Simulation summary

compound & space group & system & method & result \\
\hline
SrPtCuSb2 & #129 & - & DFT (r2SCAN) & ρλ along the worst axis 45.2 ×10⁻¹⁶ Ω m² \\
VP4/β-Ga2O3 (100) metal-semiconductor junction & - & - & DFT (r2SCAN) & interfacial energy per unit area (γ_int) 1.51 J/m2 \\
Mg3Cu8Ga & #160 & - & DFT (r2SCAN) & interband contribution to ε2 at 3 eV 8.1; interband contribution to ε2 at 5 eV 4.9 \\
thoreaulite (SnTa2O6) & - & negative charge carriers (e⁻) & r2SCAN + spin-orbit coupling & maximum S²σ/τ at 300 K 17 ×10¹⁰ W/(m K² s); maximum S²σ/τ at 600 K 22 ×10¹⁰ W/(m K² s); maximum S²σ/τ at 900 K 23 ×10¹⁰ W/(m K² s) \\